Computed values

Calculations on AgAlSe2 [P42/m] with PBEsol+D3(BJ) (remark: doubtful: it relaxed to a cell whose proportions differ from the given one's by over 8%) yield a cell volume V of 200.8 Å³, a number of formula units Z of 2 and a volume per atom of 25.10 Å³.